TiV2O4 (Fd-3m), temperature: 300, mass of: Ti, mass: 178.5 | Boltzmann equation in r²SCAN+U, with Ti's mass set to 178.5 (remark: without scattering by spins) | directionally averaged κ_L at 300 K from the r2SCAN+U phonon BTE with one element's mass altered: 26.37 W/(m·K) | phonon thermal conductivity κ_ph in the best heat-conducting direction at 300 K with the mass of one atomic species altered (Boltzmann transport, r2SCAN with a Hubbard U correction): 26.37 W/(m·K) | lattice thermal conductivity along the least conductive direction at 300 K (BTE, r2SCAN+U, atomic mass of one element modified): 26.37 W/(m·K) | ratio of highest to lowest directional lattice thermal conductivity at 300 K from the Boltzmann transport equation with r2SCAN+U and a modified atomic mass for one element: 1.00 | isotopically pure κ_lat at 300 K (orientational average, phonon BTE, r²SCAN+U, mass substitution on one element): 27.08 W/(m·K) | κ_lat(300 K) along the a axis from the BTE with r2SCAN+U force constants and mass substitution on one element: 26.37 W/(m·K)
La6Si2PBr3 (C2/m) | r²SCAN+rVV10 | lanthanum 5d density of states at the Fermi energy per eV per lanthanum atom: 0.74 | lanthanum 4f density of states at the Fermi energy per eV per lanthanum atom: 0.092 | silicon 3p density of states at the Fermi energy per eV per silicon atom: 0.093 | phosphorus 3p density of states at the Fermi energy per eV per phosphorus atom: 0.037 | bromine 4p density of states at the Fermi energy per eV per bromine atom: 0.044
Zr3C2 (P-3m1) | r²SCAN | formation enthalpy: -0.85 eV atom⁻¹
SrCa7Mn5Ti3O24 (Cm) | r²SCAN+U | effective DOS N_v (T = 300 K): 8.2e+19 per cm³ | energy separation to the next valence band of the same spin: 0.06 eV | separation of the valence-band edges of the two spin channels: 0.06 eV
Y2PtTe (R3m) | PBEsol | electronic DOS in a window of about ±0.2 eV centered on the Fermi energy: 0.346 states/eV per atom | average electron speed at the Fermi level: 3.207 10⁵ m/s | VRH shear modulus G: 33.38 GPa | E_VRH: 86.99 GPa | elastic stiffness constant C11: 105.4 GPa | elastic stiffness constant C12: 48.79 GPa
(001)-oriented Cu2CdSnTe3Se surface (Cm), top layer a half layer of Cu, then TeSe and, on the other side, top layer a half layer of Cu, then 2 Te | r²SCAN+rVV10 | mean surface energy γ: 0.40 J m⁻² | average of the principal surface stresses (mean of both faces, tension positive): 0.1 N/m
HfCo2Ir (P4/mmm) | r²SCAN | Co-site μ_spin magnitude (incl. SOC): 1.50 Bohr magnetons
TiP2 (Pnma) | r²SCAN+SOC (remark: The undoped crystal's own electrons and holes change the coefficient by 10 μV/K or more up to 10²¹ per cm³ at 300 K, up to 10²¹ at 600 K and up to 10²¹ at 900 K, and the second set's often at heavier doping and lower temperature too. Those values, of which some even have their sign reversed, hang on the overlap, and on giving electrons and holes the same relaxation time. r2SCAN can close a real gap) | a-axis Seebeck coefficient α_a (undoped, T = 600 K): -37 uV/K | a-axis Seebeck coefficient α_a (undoped, T = 900 K): -47 uV/K
Dy4O4Se3 (Amm2) | r²SCAN shifted to the HSE06 gap | refractive index along the a axis at 589 nm: 4.96 | RI at 589 nm (along b): 2.41 | c-axis refractive index at 589 nm: 2.28
FeSe2 (Pa-3), negative charge carriers (e⁻) | r²SCAN+SOC (remark: The undoped crystal's own electrons and holes change the coefficient by 10 μV/K or more up to 10¹⁹ per cm³ at 600 K and up to 10¹⁹ at 900 K, and the second set's often at heavier doping and lower temperature too. Those values hang on the gap, and on giving electrons and holes the same relaxation time. r2SCAN usually makes a gap too narrow. HSE06 gives these bands a gap of 1.55 eV) | thermopower at 300 K for a doping level of 1e+18 cm⁻³: -352 uV/K | thermopower at 300 K for a doping level of 1e+19 cm⁻³: -168 uV/K | thermopower at 300 K for a doping level of 1e+20 cm⁻³: -51 uV/K
GaMo3O6 (Ia-3) | r²SCAN+U | theoretical lowest direct bandgap: 2.26 eV
Cu2InGaTe2Se2 (C2) | r²SCAN+rVV10 shifted to the HSE06 gap | long-wavelength limit of the optical refractive index n_∞: 3.11 | high-frequency dielectric constant ε_∞: 9.70 | index of refraction n for 589 nm light: 3.64 | zero-frequency electronic birefringence Δn(0): 0.066 | double refraction for 589 nm light: 0.056 | direct absorption edge (α = 1 μm⁻¹): 1.03 eV
Sr2ZnS3 (Pnma), Zn antisite on the Sr site, 4c position, (x, y, z) = (0.24, 0.25, 0.96), growth chemical potentials minimizing the defect's E_form | r²SCAN with HSE06 band edges (remark: further charges may be stable) | formation energy in the +2 charge state with the Fermi level at the valence band maximum: 0.52 eV | formation energy in the 0 charge state with the Fermi level at the valence band maximum: 1.35 eV | formation energy in the -1 charge state with the Fermi level at the valence band maximum: 4.14 eV | formation energy in the -2 charge state with the Fermi level at the valence band maximum: 7.38 eV
Cmce Ga(001) on Fm-3m K2PdCl6(111) | r²SCAN+rVV10 with HSE06 band edges (remark: this method failed a lab check: a barrier's change between two metals on one substrate) | electron barrier height: 0.33 eV | hole barrier height: 1.80 eV
CaAl2Sb2O7 (R32), holes | r²SCAN+SOC | maximum PF/τ at 300 K: 6.5 ×10¹⁰ W/(m K² s) | maximum PF/τ at 600 K: 16 ×10¹⁰ W/(m K² s) | maximum PF/τ at 900 K: 22 ×10¹⁰ W/(m K² s)
TiAu4 (I4/m), +1.5% uniaxial strain along [100] | r²SCAN | electronic DOS in a window of about ±0.2 eV centered on the Fermi energy: 0.626 states/eV per atom | strain-induced change in total energy: 0.902 meV atom⁻¹ | uniaxial stress (tension positive): 1.167 GPa
MgPt3Zn2 (Cmmm) | r²SCAN | volume-specific absorption cross-section σ_abs/V of a small sphere in H₂O (400–700 nm): 20 μm²/μm³ | volume-specific absorption cross-section σ_abs/V of a small sphere in H₂O (700–1350 nm): 5.9 μm²/μm³
Sn2P2O7 (P-1) | r²SCAN+rVV10 | average Bader charge of Sn: 1.52 e | average Bader charge of P: 3.88 e | average Bader charge of O: -1.54 e
Pt2Cu5Al (Pbam) | r²SCAN | ε_1 at 633 nm: -11 | imaginary part of the relative permittivity at 633 nm: 15
Fr2LiIr(CN)6 (Fm-3m) | r²SCAN | C11: 49.9 GPa | C12: 16.7 GPa | C44: 3.7 GPa
Ag2InGaTe2Se2 (C2), vacant Te site, growth conditions most conducive to defect formation | r²SCAN+rVV10 with HSE06 band edges (remark: further charges may be stable) | formation energy in the +2 charge state with the Fermi level at the valence band maximum: 1.35 eV | formation energy in the +1 charge state with the Fermi level at the valence band maximum: 2.15 eV | formation energy in the 0 charge state with the Fermi level at the valence band maximum: 1.89 eV
Ba3Mn2O7 (I4/mmm) | r²SCAN+U | crystallographic density D_x: 6.49 g/cm^3
SbBO3 (Cc) | r²SCAN+rVV10 and r²SCAN (remark: signs depend on the cell's orientation) | piezo constant e11: 0.49 C/m2 | piezo constant e12: 0.30 C/m2 | piezo constant e13: 0.08 C/m2 | piezo constant e15: -0.39 C/m2 | piezo constant e24: -0.45 C/m2 | piezo constant e26: 0.37 C/m2
Mg2SbN (P63/mmc) | r²SCAN | C11: 200 GPa | C12: 67.8 GPa | C13: 11.9 GPa | C33: 157 GPa | C44: 14.6 GPa
Sc2SiSe (R-3m), (11-20) surface, 3.8 Å film | PET-OMAD-S (machine-learned potential) | surface energy σ: 1.21 J m⁻²
LiLa2CuO2S2 (P-4m2) | HSE06 (remark: doubtful: it includes the strain energy of another functional's geometry) | formation enthalpy: -2.44 eV atom⁻¹
Mn3NiRh4 (Pmmm) | r²SCAN | average interband contribution to Im(ε) in the 800–2500 nm range: 54
NiAuS2 (P63/mmc) | r²SCAN | unscreened Drude plasma energy: 2.43 eV | unscreened plasma energy (minimum over polarisation directions): 0.81 eV | lowest volume plasmon energy E_p: 19.65 eV | solar absorptivity of the opaque material: 57 % | luminous transmittance of a 10 nm thick film: 34 % | hyperbolic bandwidth: 0.41 eV
LaAgZn2 (Fm-3m) | r²SCAN | electronic DOS in a window of about ±0.2 eV centered on the Fermi energy: 0.401 states/eV per atom | average electron speed at the Fermi level: 4.904 10⁵ m/s
Ba3Zn8Ga3 (C2/m) | r²SCAN | volume-specific absorption cross-section σ_abs/V of a small sphere in H₂O (400–700 nm): 15 μm²/μm³ | volume-specific absorption cross-section σ_abs/V of a small sphere in H₂O (700–1350 nm): 5.1 μm²/μm³
Ba2SrCaO4 (P2/m) | r²SCAN | K/μ: 1.83 | longitudinal wave velocity: 5.30 km/s | transverse speed of sound: 2.98 km/s | Debye-averaged speed of sound: 3.32 km/s | Debye temp.: 375 K | minimum lattice thermal conductivity: 0.90 W/(m·K)
UOS (P4/nmm) | r²SCAN | intraband plasma frequency: 0.37 eV | root mean square (RMS) electron velocity on the Fermi surface: 1.80 ×10⁵ m/s | bulk resistivity × electron mean free path: 700 ×10⁻¹⁶ Ω m² | ω_p,min: 0.12 eV | ω_p,max: 0.45 eV | resistivity–mean free path product along the best axis: 490 ×10⁻¹⁶ Ω m²